{"formula": "KF", "sg": "Fm-3m", "xc": "LDA", "unit cell volume [Å³]": 138.3, "number of atoms in the cell": 8}